Computed values

Compound  Space group  Theory  Mean distance from the In site to its first shell of neighbours [Å]
In6N5P  Cm  PBEsol  2.197